Q: What does the study of adsorption in HSE06+D4 (starting from r2SCAN's structures) give for the (110) face of La$_{2}$Sn$_{2}$O$_{7}$ [Fd$\bar{3}$m, cubic]?
A: The H adsorption energy (HSE06+D4) is -1.461 eV.